| compound | symmetry | theory | reflectance (450 nm) [%] | reflectance (550 nm) [%] | reflectance (633 nm) [%] | reflectance (650 nm) [%] |
|---|---|---|---|---|---|---|
| ZrZnIn2 | P4/mmm | DFT (r2SCAN) | 61 | 57 | 56 | 55 |